We ran r2SCAN+U+rVV10 on NaCu2ZrCl8 [P-1] and found that its calculated direct band gap is 0.44 eV.
We ran HSE06 on Ba7Ca2Mn3V2O20 [R-3m] and found that its calculated direct band gap is 3.59 eV.